Computed values

At the DFT (r2SCAN) level, a Tl3V5O14(10-10) slab (space group #157) (outermost layer O, subsurface Tl) shows an energy of filled surface states above the top of the valence band of 0.16 eV and an isotropic part of the surface stress tensor (positive for tension) of 1.9 N/m.
At the r²SCAN+U level, a NiV2O6·4H2O(001) slab (space group #15) (outermost layer H, subsurface O (out of VO2H2), O, VOH2 (out of VO2H2) and 2 O) shows an energy of filled surface states above the top of the valence band of 0.11 eV and an isotropic part of the surface stress tensor (positive for tension) of 0.2 N/m.
At the r²SCAN+U level, a Rb3CrF7(110) slab (space group #127) (outermost layer a half-occupied layer of Rb2F2, subsurface Rb) shows an energy of filled surface states above the top of the valence band of 0.16 eV, an energy of the lowest unoccupied surface state below the CBM of 0.14 eV and an isotropic part of the surface stress tensor (positive for tension) of 0.0 N/m.
According to r²SCAN+U, the (100) facet of Na2UO2(BO3) (space group #63) (outermost layer NaO, subsurface UO3B) has an energy of filled surface states above the top of the valence band of 0.21 eV and an isotropic part of the surface stress tensor (positive for tension) of -0.5 N/m.
At the r²SCAN+rVV10 level, a wurtzite cadmium sulfide(10-10) slab (outermost layer CdS, subsurface CdS) shows an energy of filled surface states above the top of the valence band of 0.15 eV and an isotropic part of the surface stress tensor (positive for tension) of 0.0 N/m.
According to r²SCAN+U, the (001) facet of FeAlO(PO4) (space group #14) (outermost layer O, subsurface a half-occupied layer of O and FeO2) has an energy of filled surface states above the top of the valence band of 0.10 eV, an energy of the lowest unoccupied surface state below the CBM of 0.53 eV and an isotropic part of the surface stress tensor (positive for tension) of 0.5 N/m.
According to r²SCAN+rVV10, the (102) surface of BaCuTaSe4 (space group P21/m) (ending in Se (out of 3 Se) over Cu, Ta, Ba, Se, 2 Se (out of 3 Se) and 3 Se) has an energy of filled surface states above the top of the valence band of 0.39 eV and an isotropic part of the surface stress tensor (positive for tension) of 0.5 N/m.
According to DFT (r2SCAN), the (100) surface of orthorhombic MgGeN2 (space group Pna21) (ending in N over MgGeN) has an energy of filled surface states above the top of the valence band of 0.85 eV, an energy of the lowest unoccupied surface state below the CBM of 0.68 eV and an isotropic part of the surface stress tensor (positive for tension) of -0.8 N/m.
According to r²SCAN+U, a CoSb2O4(210) slab (space group #84) (outermost layer a half-occupied layer of Co, subsurface SbO2) has an energy of filled surface states above the top of the valence band of 0.23 eV and an isotropic part of the surface stress tensor (positive for tension) of 0.1 N/m.
At the DFT (r2SCAN) level, a Na2S2O6·2H2O(011) slab (space group #62) (outermost layer O, subsurface O and Na) shows an energy of filled surface states above the top of the valence band of 0.36 eV and an isotropic part of the surface stress tensor (positive for tension) of 0.3 N/m.
According to DFT (r2SCAN), the (001) surface of LaAsO4 (space group I41/a) (ending in 2 O over LaAs) has an energy of filled surface states above the top of the valence band of 0.25 eV and an isotropic part of the surface stress tensor (positive for tension) of 1.7 N/m.
At the DFT (r2SCAN) level, a bismuth copper oxyselenide(102) slab (space group #129) (outermost layer CuO, subsurface Se) shows an energy of filled surface states above the top of the valence band of 0.40 eV and an isotropic part of the surface stress tensor (positive for tension) of 0.4 N/m.